Computed values

Q: What does r2SCAN give for Cu2RuBr5(20-1) (Cm, #8) (slab: large)?
A: The hydrogen adsorption energy calculated with the r²SCAN functional is 0.32 eV, the ΔE_CO* (r2SCAN) is -0.77 eV and the r²SCAN adsorption energy difference ΔE_H − ΔE_CO is 1.08 eV.

Q: What does r2SCAN give for Pd3Pb3Bi4(061) (Cmcm, #63) (slab: large)?
A: The hydrogen adsorption energy calculated with the r²SCAN functional is 0.19 eV.

Q: What does r2SCAN give for TiNb2C3(010) (Immm, #71)?
A: The hydrogen adsorption energy calculated with the r²SCAN functional is 0.07 eV.